First-principles data

Q: What does DFT (r2SCAN) give for Cr2 Eu1 K1 O8 [C2/m]?
A: The shear elastic modulus is 11.2 GPa, the E is 28.4 GPa, the transverse contraction ratio is 0.26, the calculated density is 3.35 g/cc, the bulk modulus under hydrostatic loading is 15.3 GPa and the universal elastic anisotropy index is 2.1.

Task: estimate the DFT (r2SCAN) result for Ca1 Hf4 N5 [R-3m].
Answer: shear elastic modulus 158 GPa, E 387 GPa, transverse contraction ratio 0.23, calculated density 11.3 g/cc, bulk modulus under hydrostatic loading 235 GPa and universal elastic anisotropy index 0.13

Task: estimate the DFT (r2SCAN) result for BaLa2ZnO5 [I4/mcm].
Answer: shear elastic modulus 59.3 GPa, E 152 GPa, transverse contraction ratio 0.28, calculated density 6.74 g/cc, bulk modulus under hydrostatic loading 118 GPa and universal elastic anisotropy index 0.03

Task: estimate the DFT (r2SCAN) result for Mg1 O1 Sc2 Ti1 [P4/mmm].
Answer: shear elastic modulus 62.4 GPa, E 154 GPa, transverse contraction ratio 0.23, calculated density 3.50 g/cc, bulk modulus under hydrostatic loading 95.3 GPa and universal elastic anisotropy index 0.36

Task: estimate the DFT (r2SCAN) result for Cu7Au [Fm-3m].
Answer: shear elastic modulus 54.0 GPa, E 146 GPa, transverse contraction ratio 0.35, calculated density 10.8 g/cc, bulk modulus under hydrostatic loading 161 GPa and universal elastic anisotropy index 1.4

Task: estimate the r2SCAN+rVV10 result for Bi1 La1 Sr1 [I4/mmm].
Answer: shear elastic modulus 24.5 GPa, E 59.8 GPa, transverse contraction ratio 0.22, calculated density 6.68 g/cc, bulk modulus under hydrostatic loading 35.1 GPa and universal elastic anisotropy index 0.12

Task: estimate the r2SCAN+rVV10 result for RbGd2CuSe4 [Cmcm].
Answer: shear elastic modulus 27.8 GPa, E 70.5 GPa, transverse contraction ratio 0.27, calculated density 6.12 g/cc, bulk modulus under hydrostatic loading 50.4 GPa and universal elastic anisotropy index 0.44

Task: estimate the DFT (r2SCAN) result for Ga1 Ir1 Mg2 [P6_3/mmc].
Answer: shear elastic modulus 43.7 GPa, E 115 GPa, transverse contraction ratio 0.32, calculated density 7.42 g/cc, bulk modulus under hydrostatic loading 100 GPa and universal elastic anisotropy index 0.20

Task: estimate the DFT (r2SCAN) result for Br2 Hg5 O4 [Ibam].
Answer: shear elastic modulus 14.2 GPa, E 39.2 GPa, transverse contraction ratio 0.38, calculated density 9.26 g/cc, bulk modulus under hydrostatic loading 51.9 GPa and universal elastic anisotropy index 1.0

Q: What does DFT (r2SCAN) give for As1 Pd3 Sr1 [P4/nmm]?
A: The shear elastic modulus is 36.3 GPa, the E is 97.0 GPa, the transverse contraction ratio is 0.34, the calculated density is 8.17 g/cc, the bulk modulus under hydrostatic loading is 95.8 GPa and the universal elastic anisotropy index is 0.51.

Q: What does DFT (r2SCAN) give for Ti6NbSb [Amm2]?
A: The shear elastic modulus is 40.3 GPa, the E is 108 GPa, the transverse contraction ratio is 0.34, the calculated density is 5.87 g/cc, the bulk modulus under hydrostatic loading is 113 GPa and the universal elastic anisotropy index is 2.4.

Q: What does DFT (r2SCAN) give for Fe4 Ir1 Mn1 Si2 [P-4m2]?
A: The shear elastic modulus is 63.9 GPa, the E is 173 GPa, the transverse contraction ratio is 0.35, the calculated density is 9.24 g/cc, the bulk modulus under hydrostatic loading is 195 GPa and the universal elastic anisotropy index is 5.7.

Task: estimate the DFT (r2SCAN) result for Ag1 Ca1 I3 [R-3].
Answer: shear elastic modulus 6 GPa and E 18 GPa

Task: estimate the r2SCAN+rVV10 result for Sc4C3 [I-43d].
Answer: shear elastic modulus 74 GPa and E 185 GPa

Task: estimate the r2SCAN+rVV10 result for GaBi [C2/m].
Answer: shear elastic modulus 9.9 GPa, E 28.0 GPa, transverse contraction ratio 0.41, calculated density 8.78 g/cc, bulk modulus under hydrostatic loading 53.2 GPa and universal elastic anisotropy index 9.6

Task: estimate the DFT (r2SCAN) result for Au1 C2 Sb1 Zr4 [P-6m2].
Answer: shear elastic modulus 49.8 GPa, E 134 GPa, transverse contraction ratio 0.35, calculated density 8.40 g/cc and bulk modulus under hydrostatic loading 147 GPa

Q: What does r2SCAN+rVV10 give for Ba2SnP2 [P21/c]?
A: The shear elastic modulus is 22.4 GPa, the E is 56.3 GPa, the transverse contraction ratio is 0.26, the calculated density is 4.80 g/cc, the bulk modulus under hydrostatic loading is 38.8 GPa and the universal elastic anisotropy index is 1.3.

Q: What does DFT (r2SCAN) give for trigonal KLiSO4?
A: The shear elastic modulus is 12.1 GPa, the E is 32.9 GPa, the transverse contraction ratio is 0.36, the calculated density is 2.40 g/cc, the bulk modulus under hydrostatic loading is 39.4 GPa and the universal elastic anisotropy index is 6.2.
When KLiSO4 (P63) is measured, the density is 2.393 g/cm³ (293 K).

Task: estimate the DFT (r2SCAN) result for Ca3 Ga1 O1 [Pm-3m].
Answer: shear elastic modulus 43 GPa and E 103 GPa

Task: estimate the DFT (r2SCAN) result for ordered Cd0.2Zn0.8Se [P3m1].
Answer: shear elastic modulus 25.0 GPa, E 66.1 GPa, transverse contraction ratio 0.32, calculated density 5.34 g/cc, bulk modulus under hydrostatic loading 60.9 GPa and universal elastic anisotropy index 0.28

Q: What does DFT (r2SCAN) give for SrAuZn [Pnma]?
A: The shear elastic modulus is 14.7 GPa, the E is 39.8 GPa, the transverse contraction ratio is 0.35, the calculated density is 8.18 g/cc, the bulk modulus under hydrostatic loading is 37.6 GPa and the universal elastic anisotropy index is 1.8.

Q: What does r2SCAN+rVV10 give for Ba1 Ga1 Sr1 Zn1 [R3m]?
A: The shear elastic modulus is 10.3 GPa, the E is 26.0 GPa, the transverse contraction ratio is 0.26, the calculated density is 4.14 g/cc, the bulk modulus under hydrostatic loading is 17.7 GPa and the universal elastic anisotropy index is 2.2.

Q: What does DFT (r2SCAN) give for In3GaN4 [Cm]?
A: The shear elastic modulus is 65.1 GPa, the E is 171 GPa, the transverse contraction ratio is 0.31, the calculated density is 6.74 g/cc, the bulk modulus under hydrostatic loading is 150 GPa and the universal elastic anisotropy index is 0.10.

Task: estimate the DFT (r2SCAN) result for Pd5 Pt1 [Cmmm].
Answer: shear elastic modulus 58.3 GPa, E 159 GPa, transverse contraction ratio 0.36, calculated density 13.4 g/cc, bulk modulus under hydrostatic loading 196 GPa and universal elastic anisotropy index 0.97

Task: estimate the r2SCAN+U result for Ca1 Fe2 H1 O9 P2 [Pbam].
Answer: shear elastic modulus 51.4 GPa, E 133 GPa, transverse contraction ratio 0.30, calculated density 3.59 g/cc, bulk modulus under hydrostatic loading 108 GPa and universal elastic anisotropy index 0.27
When it is measured, the density is 3.615 g/cm³ (melonjosephite, X-ray cell).

Q: What does r2SCAN+rVV10 give for Ga1 La3 Se6 [Cmc2_1]?
A: The shear elastic modulus is 21.3 GPa, the E is 56.3 GPa, the transverse contraction ratio is 0.32, the calculated density is 5.46 g/cc, the bulk modulus under hydrostatic loading is 52.8 GPa and the universal elastic anisotropy index is 0.24.

Task: estimate the r2SCAN+rVV10 result for P2 Sn2 Sr1 [R-3m].
Answer: shear elastic modulus 37.9 GPa, E 91.3 GPa, transverse contraction ratio 0.20, calculated density 4.99 g/cc, bulk modulus under hydrostatic loading 49.7 GPa and universal elastic anisotropy index 1.5

Q: What does r2SCAN+rVV10 give for Dy6 Fe1 Te2 [P-62m]?
A: The shear elastic modulus is 35.9 GPa, the E is 90.3 GPa, the transverse contraction ratio is 0.26, the calculated density is 9.06 g/cc, the bulk modulus under hydrostatic loading is 61.3 GPa and the universal elastic anisotropy index is 0.46.

Task: estimate the r2SCAN+rVV10 result for S1 V1 [P1].
Answer: shear elastic modulus 50 GPa and E 127 GPa

Q: What does r2SCAN+rVV10 give for SrCaNCl [R3m]?
A: The shear elastic modulus is 39 GPa and the E is 95 GPa.

Q: What does DFT (r2SCAN) give for N3 Na3 W1 [Cc]?
A: The shear elastic modulus is 31 GPa and the E is 79 GPa.

Q: What does r2SCAN+U give for Ca3Cr2O7 [I4/mmm]?
A: The shear elastic modulus is 86.2 GPa, the E is 221 GPa, the transverse contraction ratio is 0.28, the calculated density is 4.13 g/cc, the bulk modulus under hydrostatic loading is 167 GPa and the universal elastic anisotropy index is 0.07.